Task: estimate the r²SCAN result for Sc4RuCu2Zn in R-3m, rhombohedral.
Answer: energy above hull 6 meV/atom, cohesive energy 4.37 eV/atom, states at Fermi level 0.63 per eV per atom, unenhanced Sommerfeld coefficient 11.92 mJ/(mol K²) and density 5.72 g/cm³

Task: estimate the r²SCAN result for Ba4HfNb9O18 in P4/mmm, tetragonal.
Answer: energy above hull 1 meV/atom, cohesive energy 6.76 eV/atom, states at Fermi level 0.14 per eV per atom, unenhanced Sommerfeld coefficient 10.9 mJ/(mol K²), density 7.13 g/cm³ and formation energy with spin-orbit coupling -2.896 eV/atom

Task: estimate the r²SCAN result for RhPd5In2 in Pbam.
Answer: energy above hull 76 meV/atom, cohesive energy 4.23 eV/atom, states at Fermi level 0.91 per eV per atom, unenhanced Sommerfeld coefficient 17.04 mJ/(mol K²) and density 11.33 g/cm³

Q: What does r²SCAN give for MoNi14Ga in P4/mmm, tetragonal?
A: The energy above hull is 39 meV/atom, the cohesive energy is 4.65 eV/atom, the states at Fermi level is 1.05 per eV per atom, the unenhanced Sommerfeld coefficient is 39.5 mJ/(mol K²) and the density is 9.38 g/cm³.

Task: estimate the r²SCAN result for Ca2Pt4CuGe3 in P-4m2, tetragonal.
Answer: energy above hull 4 meV/atom, cohesive energy 5.03 eV/atom, states at Fermi level 0.53 per eV per atom, unenhanced Sommerfeld coefficient 12.6 mJ/(mol K²), density 10.38 g/cm³ and formation energy with spin-orbit coupling -0.764 eV/atom

Q: What does r²SCAN give for CrCoNi3 in P21/m?
A: The energy above hull is 86 meV/atom, the cohesive energy is 4.36 eV/atom, the states at Fermi level is 0.95 per eV per atom, the unenhanced Sommerfeld coefficient is 11.20 mJ/(mol K²) and the density is 8.66 g/cm³.

Q: What does r²SCAN give for Eu3Os2O10 in C2/m, monoclinic?
A: The energy above hull is 12 meV/atom, the cohesive energy is 5.62 eV/atom, the states at Fermi level is 0.76 per eV per atom, the unenhanced Sommerfeld coefficient is 27.0 mJ/(mol K²), the density is 8.83 g/cm³ and the formation energy with spin-orbit coupling is -2.219 eV/atom.

Q: What does r²SCAN give for LaAg2F6 in C2/m, monoclinic?
A: The energy above hull is 107 meV/atom, the cohesive energy is 4.26 eV/atom, the states at Fermi level is 0.39 per eV per atom, the unenhanced Sommerfeld coefficient is 8.37 mJ/(mol K²) and the density is 4.98 g/cm³.

Task: estimate the r²SCAN result for DyHg in Pm-3m, cubic (remark: 4f levels left out).
Answer: energy above hull 0.0 meV/atom, states at Fermi level 0.72 per eV per atom, unenhanced Sommerfeld coefficient 3.40 mJ/(mol K²), density 12.01 g/cm³ and formation energy with spin-orbit coupling -0.617 eV/atom

Task: estimate the r²SCAN+rVV10 result for Ba2CaLaS4 in P2/m, monoclinic.
Answer: energy above hull 43 meV/atom, cohesive energy 5.32 eV/atom, states at Fermi level 0.25 per eV per atom, unenhanced Sommerfeld coefficient 4.72 mJ/(mol K²) and density 4.34 g/cm³

Task: estimate the r²SCAN+rVV10 result for Y2PtSb in Amm2.
Answer: energy above hull 93 meV/atom, cohesive energy 5.67 eV/atom, states at Fermi level 0.38 per eV per atom, unenhanced Sommerfeld coefficient 3.64 mJ/(mol K²), density 8.34 g/cm³ and formation energy with spin-orbit coupling -1.254 eV/atom

Q: What does r²SCAN give for MgNb2Rh2 in P4/mbm, tetragonal?
A: The energy above hull is 143 meV/atom, the cohesive energy is 5.44 eV/atom, the states at Fermi level is 0.68 per eV per atom, the unenhanced Sommerfeld coefficient is 8.05 mJ/(mol K²) and the density is 8.13 g/cm³.

Task: estimate the r²SCAN result for BaNbRhAs2 in I-4m2.
Answer: energy above hull 25 meV/atom, cohesive energy 4.86 eV/atom, states at Fermi level 0.57 per eV per atom, unenhanced Sommerfeld coefficient 6.65 mJ/(mol K²) and density 7.03 g/cm³

Q: What does r²SCAN+rVV10 give for CaBi in P4/mmm?
A: The energy above hull is 74 meV/atom, the cohesive energy is 3.24 eV/atom, the states at Fermi level is 0.32 per eV per atom, the unenhanced Sommerfeld coefficient is 1.52 mJ/(mol K²), the density is 6.85 g/cm³ and the formation energy with spin-orbit coupling is -0.859 eV/atom.

Task: estimate the r²SCAN result for Sc2Ni3Ge in R-3m, rhombohedral.
Answer: energy above hull 41 meV/atom, cohesive energy 4.94 eV/atom, states at Fermi level 0.50 per eV per atom, unenhanced Sommerfeld coefficient 7.08 mJ/(mol K²) and density 6.66 g/cm³

Q: What does r²SCAN give for Sr2Pd4ZnIn3 in P-4m2, tetragonal?
A: The energy above hull is 54 meV/atom, the cohesive energy is 3.51 eV/atom, the states at Fermi level is 0.46 per eV per atom, the unenhanced Sommerfeld coefficient is 10.9 mJ/(mol K²) and the density is 7.39 g/cm³.

Q: What does r²SCAN give for MgPd6Ag2 in P4_2/mnm, tetragonal?
A: The energy above hull is 26 meV/atom, the cohesive energy is 3.79 eV/atom, the states at Fermi level is 0.68 per eV per atom, the unenhanced Sommerfeld coefficient is 14.40 mJ/(mol K²) and the density is 10.46 g/cm³.

Task: estimate the r²SCAN result for Ta4NiIr in I422, tetragonal.
Answer: energy above hull 77 meV/atom, cohesive energy 7.65 eV/atom, states at Fermi level 0.88 per eV per atom, unenhanced Sommerfeld coefficient 12.54 mJ/(mol K²), density 16.44 g/cm³ and formation energy with spin-orbit coupling -0.399 eV/atom

Task: estimate the r²SCAN result for Ti5Co4Ni in P4/mmm, tetragonal.
Answer: energy above hull 18 meV/atom, cohesive energy 5.09 eV/atom, states at Fermi level 0.71 per eV per atom, unenhanced Sommerfeld coefficient 16.7 mJ/(mol K²) and density 6.64 g/cm³

Q: What does r²SCAN give for ZrPd8Zn2 in C2/m, monoclinic?
A: The energy above hull is 58 meV/atom, the cohesive energy is 4.29 eV/atom, the states at Fermi level is 0.51 per eV per atom, the unenhanced Sommerfeld coefficient is 13.3 mJ/(mol K²) and the density is 10.72 g/cm³.

Q: What does r²SCAN give for Rh2Pd4Pt5 in C2/m, monoclinic?
A: The energy above hull is 20 meV/atom, the cohesive energy is 5.08 eV/atom, the states at Fermi level is 1.13 per eV per atom, the unenhanced Sommerfeld coefficient is 29.3 mJ/(mol K²), the density is 16.22 g/cm³ and the formation energy with spin-orbit coupling is -0.017 eV/atom.

Q: What does r²SCAN give for CaMg30HfO32 in P4/mmm?
A: The energy above hull is 91 meV/atom, the cohesive energy is 5.24 eV/atom, the states at Fermi level is 0.07 per eV per atom, the unenhanced Sommerfeld coefficient is 9.6 mJ/(mol K²), the density is 3.92 g/cm³ and the formation energy with spin-orbit coupling is -2.889 eV/atom.

Task: estimate the r²SCAN result for ordered TiIrCuGa0.5Al0.5 in P-4m2, tetragonal.
Answer: energy above hull 47 meV/atom, cohesive energy 5.37 eV/atom, states at Fermi level 0.82 per eV per atom, unenhanced Sommerfeld coefficient 7.76 mJ/(mol K²), density 10.49 g/cm³ and formation energy with spin-orbit coupling -0.635 eV/atom

Q: What does r²SCAN give for V2PdPt3 in Pmm2?
A: The energy above hull is 5 meV/atom, the cohesive energy is 5.63 eV/atom, the states at Fermi level is 0.53 per eV per atom, the unenhanced Sommerfeld coefficient is 7.56 mJ/(mol K²), the density is 15.15 g/cm³ and the formation energy with spin-orbit coupling is -0.538 eV/atom.